Rb2InAlF6 [Fm-3m], (100) surface | DFT (r2SCAN) (remark: perhaps lowered by a distortion) | surface energy σ 0.20 J m-2
GaAlSi2As2 [P63mc], (11-21) surface | r2SCAN+rVV10 (remark: may be polar) | surface energy σ 1.19 J m-2
NaBi2FeO6 [P21], (110) surface | r2SCAN+U | surface energy σ 0.74 J m-2
BaPt3 [R-3m], (10-14) surface | DFT (r2SCAN) | surface energy σ 1.10 J m-2
RbPrCdS3 [Cmcm], (010) surface | r2SCAN+rVV10 | surface energy σ 0.32 J m-2
YZn2Ga2 [P4/nmm], (100) surface, slab thickness = 4.1 Å | r2SCAN+SOC (remark: doubtful: it includes the strain energy of another functional's geometry) | surface energy σ 1.16 J m-2
Hf2NbSb [P4/mmm], (100) surface, top layer half a plane of NbSb, then 2 Hf | DFT (r2SCAN) | surface energy σ 1.92 J m-2
La5Sb3 [P63/mcm], (0001) surface, top layer half a plane of La, then La3Sb3 | r2SCAN+rVV10 | surface energy σ 0.93 J m-2
Zn2Ge3O8 [C2/m], (110) surface, ending in O over O and Zn | DFT (r2SCAN) | surface energy σ 1.24 J m-2
TiTa13C7 [P3], (12-31) surface | DFT (r2SCAN) | surface energy σ 2.67 J m-2
IrSiSe [P21/c], (100) surface, top layer Se, then Ir | DFT (r2SCAN) | surface energy σ 0.77 J m-2
V5WRu4 [P4/mmm], (110) surface, slab thickness = 4.2 Å | hybrid DFT (HSE06) (remark: doubtful: it includes the strain energy of another functional's geometry) | surface energy σ 2.70 J m-2
RaPb2TeSe2 [P-3m1], (01-12) surface | DFT (r2SCAN) | surface energy σ 0.23 J m-2
CsCl-type ScPt, (110) surface, top layer ScPt, then ScPt | DFT (r2SCAN) | surface energy σ 1.27 J m-2
ZrCuGe2 [P4/nmm], (110) surface | DFT (r2SCAN) | surface energy σ 1.65 J m-2
BaLaInO4 [Pca21], (100) surface | DFT (r2SCAN) | surface energy σ 0.68 J m-2
Zr5Sn4 [P63/mcm], (11-22) surface | DFT (r2SCAN) | surface energy σ 1.37 J m-2
Ruddlesden-Popper Sr2SnO4 [I4/mmm], (110) surface | DFT (r2SCAN) | surface energy σ 1.07 J m-2
ThCN [C2/m], (11-1) surface | DFT (r2SCAN) | surface energy σ 0.86 J m-2
Na2Ti6C3O6 [C2/m], (001) surface | DFT (r2SCAN) | surface energy σ 0.78 J m-2
Ni5P2 [P63cm], (10-10) surface, top layer 2 Ni, then NiP2 | DFT (r2SCAN) | surface energy σ 1.63 J m-2
CaIrIn4 [Pmma], (102) surface | DFT (r2SCAN) | surface energy σ 0.96 J m-2
Th2TcAl3 [P63/mmc], (11-20) surface | DFT (r2SCAN) | surface energy σ 1.51 J m-2
NbW5 [Cmmm], (110) surface, top layer half a plane of Nb, then W | DFT (r2SCAN) | surface energy σ 3.66 J m-2
Ba7Sr8CuO16 [C2/m], (100) surface | DFT (r2SCAN) | surface energy σ 0.87 J m-2
Pd4Te [P-421c], (110) surface, slab thickness = 7.6 Å | DFT-PBEsol | surface energy σ 1.31 J m-2
Pb [Fm-3m], (100) surface, ending in Pb over Pb | DFT (r2SCAN) | surface energy σ 0.31 J m-2; vs observed: Pb (fcc, Fm-3m): mean surface energy 0.61 J/m² (best value, extrapolated to 0 K)
Ba3CaMg [Cmcm], (001) surface, slab thickness = 9.3 Å | MACE-MPA-0 (machine-learned potential) | surface energy σ 0.27 J m-2
ZrSn2O6 [Cmmm], (110) surface | DFT (r2SCAN) | surface energy σ 1.51 J m-2
Sc4NiZn [F-43m], (331) surface, treated as non-magnetic | DFT (r2SCAN) | surface energy σ 1.48 J m-2
Zr3N4 [Pnma], (100) surface | r2SCAN+D4 | surface energy σ 1.77 J m-2
AgC6F5 [Cmcm], (100) surface | r2SCAN+rVV10 | surface energy σ 0.15 J m-2